LiCaGaP2 (space group C2/m, monoclinic) by r2SCAN meta-GGA -> distance to the convex hull 39 meV per atom, cohesive energy Ec 3.55 eV atom⁻¹, density 2.93 g/cm^3
Rb3NaPa2Te6 (space group C2/m, monoclinic) by r²SCAN+rVV10 -> distance to the convex hull 0.0 meV per atom, cohesive energy Ec 3.95 eV atom⁻¹, density 5.42 g/cm^3, energy of formation including the spin-orbit interaction -1.245 eV atom⁻¹
Tl2MnZr2S6 (space group C2/m, monoclinic) by r²SCAN+rVV10 -> distance to the convex hull 2 meV per atom, cohesive energy Ec 4.84 eV atom⁻¹, density 5.19 g/cm^3, energy of formation including the spin-orbit interaction -1.302 eV atom⁻¹
Ag2IrF6 (space group C2/m, monoclinic) by r2SCAN meta-GGA -> distance to the convex hull 0.0 meV per atom, cohesive energy Ec 3.51 eV atom⁻¹, density 6.53 g/cm^3, energy of formation including the spin-orbit interaction -1.516 eV atom⁻¹
Rb2AgPu3O12 (space group R-3m, rhombohedral) by r²SCAN+U -> distance to the convex hull 101 meV per atom, density 6.41 g/cm^3
Sr2GaUO6 (space group P21/c) by r²SCAN+U -> distance to the convex hull 9 meV per atom, density 7.09 g/cm^3
CaCuO2 (space group Cmmm, orthorhombic) by r2SCAN meta-GGA -> distance to the convex hull 57 meV per atom, cohesive energy Ec 4.87 eV atom⁻¹, density 4.80 g/cm^3
RbMn2PuCl8 (space group R32, rhombohedral) by r²SCAN+U+rVV10 -> distance to the convex hull 130 meV per atom, density 3.56 g/cm^3, energy of formation including the spin-orbit interaction -1.879 eV atom⁻¹
Ba2CdBr6 (space group P2_1/c, monoclinic) by r²SCAN+rVV10 -> distance to the convex hull 10 meV per atom, cohesive energy Ec 3.67 eV atom⁻¹, density 4.89 g/cm^3
K3Nd3US8 (space group R-3m, rhombohedral) by r²SCAN+rVV10 (remark: 4f levels left out) -> distance to the convex hull 30 meV per atom, density 3.98 g/cm^3, net magnetic moment excluding 4f moments 0.00 μB per formula unit, energy of formation including the spin-orbit interaction -2.050 eV atom⁻¹
BaCu2F6 (space group P21/m) by r2SCAN meta-GGA -> distance to the convex hull 30 meV per atom, cohesive energy Ec 4.29 eV atom⁻¹, density 4.75 g/cm^3
C24H26N4 (space group P-1) by r²SCAN+rVV10 -> distance to the convex hull 234 meV per atom, cohesive energy Ec 4.86 eV atom⁻¹, density 1.27 g/cm^3
C15H15N5O2 (space group P-1, triclinic) by r²SCAN+rVV10 -> distance to the convex hull 190 meV per atom, cohesive energy Ec 5.02 eV atom⁻¹, density 1.43 g/cm^3
Ra2Cu2NpS5 (space group C2/m) by r2SCAN meta-GGA -> distance to the convex hull 0.0 meV per atom, cohesive energy Ec 4.66 eV atom⁻¹, density 6.64 g/cm^3, energy of formation including the spin-orbit interaction -1.669 eV atom⁻¹
K6AuBr5 (space group C2/m, monoclinic) by r²SCAN+rVV10 -> distance to the convex hull 25 meV per atom, cohesive energy Ec 3.07 eV atom⁻¹, density 3.28 g/cm^3, energy of formation including the spin-orbit interaction -1.655 eV atom⁻¹
K2HgTiS4 (space group I-4, tetragonal) by r²SCAN+rVV10 -> distance to the convex hull 70 meV per atom, cohesive energy Ec 3.67 eV atom⁻¹, density 3.48 g/cm^3, energy of formation including the spin-orbit interaction -1.194 eV atom⁻¹
C2H8N4O6Zn (space group P-1, triclinic) by r²SCAN+rVV10 -> distance to the convex hull 139 meV per atom, cohesive energy Ec 4.22 eV atom⁻¹, density 2.16 g/cm^3
La2HfO5 (space group C2/c, monoclinic) by r2SCAN meta-GGA -> distance to the convex hull 49 meV per atom, cohesive energy Ec 7.30 eV atom⁻¹, density 7.31 g/cm^3, energy of formation including the spin-orbit interaction -3.746 eV atom⁻¹
K8Br5Cl3 (space group R-3m, rhombohedral) by r²SCAN+rVV10 -> distance to the convex hull 4 meV per atom, cohesive energy Ec 3.26 eV atom⁻¹, density 2.56 g/cm^3
BiSnSe2I (space group P2_1/m, monoclinic) by r²SCAN+rVV10 -> distance to the convex hull 89 meV per atom, cohesive energy Ec 2.97 eV atom⁻¹, density 5.43 g/cm^3, energy of formation including the spin-orbit interaction -0.335 eV atom⁻¹
KBiMgS3 (space group P2_1/m, monoclinic) by r²SCAN+rVV10 -> distance to the convex hull 82 meV per atom, cohesive energy Ec 3.54 eV atom⁻¹, density 3.63 g/cm^3, energy of formation including the spin-orbit interaction -1.065 eV atom⁻¹
lammerite (Cu3(AsO4)2) by r²SCAN+U -> distance to the convex hull 0.0 meV per atom, density 5.24 g/cm^3 [experiment: density 5.16 g/cm³ (monoclinic)]
beta-AgIO3 by r²SCAN+rVV10 -> distance to the convex hull 0.0 meV per atom, cohesive energy Ec 3.00 eV atom⁻¹, density 6.24 g/cm^3, energy of formation including the spin-orbit interaction -0.353 eV atom⁻¹ [experiment: AgIO3 (Pca21): formation enthalpy -42.02 kcal/mol (298 K); AgIO3 (orthorhombic, Pca21): density 5.89 g/cm³]
SrAg2GeS4 (space group Pmn2_1, orthorhombic) by r²SCAN+rVV10 -> distance to the convex hull 52 meV per atom, cohesive energy Ec 3.92 eV atom⁻¹, density 4.46 g/cm^3 [experiment: SrAg2GeS4 (tetragonal, I-42m): density 4.688 g/cm³ (calculated from X-ray cell)]